| crystal | symmetry | theory | volume of the conventional unit cell (Z = 2) [Å³] |
|---|---|---|---|
| tetragonal Ta2Nb | P4/nmm | GAM | 109.8 |